orthorhombic chromium(III) vanadate (Cmcm, orthorhombic) was studied in r2SCAN+U, where its total spin moment equals 0.00 μB/formula unit.
TaV4Ru3 (Im-3m) was studied in r2SCAN+rVV10, where its total magnetic moment equals 0.00 μB/formula unit.
Within PBE, beta-Zn₂BaAs₂ is found to have a total magnetic moment per formula unit of 0.00 μB.
tetragonal Zn₃MnSe₄ (P-42m, tetragonal) was studied in HISS, where its magnetic moment equals 0.00 μB/formula unit.